Calculated properties

compound, space group, case, functional, remark, result
AgBiBr6Cs2 double perovskite, -, -, AM05, -, mean atomic volume 36.2 Å³/atom
CrC, Cmcm, on the lattice of CrB, DFT-r2SCAN, -, density of states within about 0.2 eV of the Fermi energy 0.691 states/eV per atom; ⟨v_F⟩ 3.193 10⁵ m/s
CaIr2Zr2, I4/mmm, +1.5% isotropic strain within the (001) plane, PET-OMAD-S (machine-learned potential), -, strain energy 4.144 meV/atom; half-trace of the in-plane stress tensor (compression negative) 2.017 GPa
xenotime ErO4P, -, N_{O}, r2SCAN with HSE06 band edges, -, number of unpaired spins in charge state +1 2; number of unpaired spins in charge state 0 1; number of unpaired spins in charge state -1 0.00
AgNa3S2, Ibam, free holes, HSE06 + SOC, -, peak thermoelectric power factor per relaxation time at room temperature 13 ×10¹⁰ W/(m K² s); peak thermoelectric power factor per relaxation time at 600 K 22 ×10¹⁰ W/(m K² s); peak thermoelectric power factor per relaxation time at 900 K 27 ×10¹⁰ W/(m K² s)
InTe, R3m, -, "r2SCAN with the gap of HSE06, with independent particles", -, n_max at 1550 nm 3.28
Al14Ca13, C2/m, -, DFT-r2SCAN, -, DOS at E_F 0.50 per eV per atom
FeGaMg, P4/nmm, -, DFT-r2SCAN, -, iron 3d density of states at the Fermi energy per eV per iron atom 0.93; gallium 4s density of states at the Fermi energy per eV per gallium atom 0.056; gallium 4p density of states at the Fermi energy per eV per gallium atom 0.61
Rb5CuSb2, R-3m, "K substituting for Rb (next to 8 Rb and 6 Sb), 1 in 20", DFT-HSE06, -, computed max. energy gap near E_F 1.194 eV; computed gap between the highest occupied and lowest unoccupied levels 1.194 eV
TeTi5, Cmmm, 8 GPa, DFT-PBEsol, -, mean atomic volume 16.1 Å³/atom
Cu2GaNi9, P4/mmm, -, DFT-r2SCAN, -, average imaginary part of the interband relative permittivity (800–2500 nm) 48
B20 GeRu, -, -, DFT-r2SCAN, -, mean force-constant self-term for Ru 237 N/m; mean force-constant self-term for Ge 187 N/m
AgCl4CuLi, Imma, -, r2SCAN+U, -, occupation n_4d per Ag atom 9.9; barycentre of the filled part of the Ag 4d band referenced to the valence band edge E_v -1.63 eV; occupation n_3d per Cu atom 9.4; barycentre of the filled part of the Cu 3d band referenced to the valence band edge E_v -3.66 eV; occupation n_3p per Cl atom 5.6; barycentre of the filled part of the Cl 3p band referenced to the valence band edge E_v -2.54 eV
MgAu6In, Amm2, -, DFT-r2SCAN, -, magnitude of the In quadrupole coupling constant 10.2 MHz; In NQR frequency ν_NQR (highest line) 1.65 MHz
SiO2(101) [I-42d]/α-SnWO4(010), -, -, r2SCAN+rVV10, -, shortest nearest-neighbor distance across the interface 2.03 Å
Ir4Si3Sr, P4/mmm, -, DFT-r2SCAN, "metallic, and in good metals electrons carry most of the heat", bulk/shear modulus ratio 1.63; longitudinal speed of sound 4.62 km s⁻¹; transverse wave speed c_T 2.68 km s⁻¹; mean sound speed 2.98 km s⁻¹; Debye temperature T_D 348 K; amorphous limit of the lattice thermal conductivity 0.85 W/(m·K)
AlCu3, Immm, -, DFT-r2SCAN, -, real part of the dielectric constant at a wavelength of 633 nm -11; ε_2 at 633 nm 3.0
LiYMo3O8, P3m1, -, r2SCAN+U, -, net magnetization 0.00 μ_B/atom
CsF4Ga, P4/mmm, -, DFT-PBEsol, -, lowest q = 0 optical phonon frequency ν_opt (minus sign if imaginary) 54.22 cm^-1
Sr2PdPtZn, Imm2, -, DFT-r2SCAN, -, energy width ΔE of the hyperbolic window 0.00 eV; average imaginary part of the interband relative permittivity (800–2500 nm) 21
Mg2N2Zn, I4/mmm, n-type conduction, r2SCAN + SOC, "The undoped crystal's own electrons and holes change the coefficient by 10 μV/K or more up to 10¹⁸ per cm³ at 600 K and up to 10¹⁹ at 900 K, and the second set's often at heavier doping and lower temperature too. Those values hang on the gap, and on giving electrons and holes the same relaxation time. r2SCAN usually makes a gap too narrow. HSE06 gives these bands a gap of 1.33 eV", thermoelectric power (TEP) at room temperature with doping of 1e+18 per cubic centimetre -509 μV K⁻¹; thermoelectric power (TEP) at room temperature with doping of 1e+19 per cubic centimetre -314 μV K⁻¹; thermoelectric power (TEP) at room temperature with doping of 1e+20 per cubic centimetre -136 μV K⁻¹; thermoelectric power (TEP) at room temperature with doping of 1e+21 per cubic centimetre -38 μV K⁻¹
GeMgO6Te, P-31c, "F_{O}, chemical potential limit: equilibrium with host decomposition phases", r2SCAN with HSE06 band edges, -, ΔE_f(q = +1) with the Fermi energy at the VBM -1.39 eV; ΔE_f(q = 0) with the Fermi energy at the VBM 2.34 eV; ΔE_f(q = -1) with the Fermi energy at the VBM 6.22 eV
InOBr/GeSe van der Waals heterostructure, -, -, r2SCAN+rVV10 with HSE06 band edges, -, E_c(InOBr) - E_c(GeSe) -1.12 eV
C11H11NO3S2, P-1, -, r2SCAN+rVV10, -, effective electron mass along a direction 4° from [010] 3.0 mₑ; electron effective mass m* along a direction tilted 14° from the reciprocal axis a* 12 mₑ; m_e* (16° from c*) 34 mₑ